DFT results

With r2SCAN+U, we obtain for orthorhombic gadolinium chromite [No. 62] an electrons per atom (filled shells, O 2p) of 5.0 and a band centre from the valence band top (filled shells, O 2p) of -3.25 eV.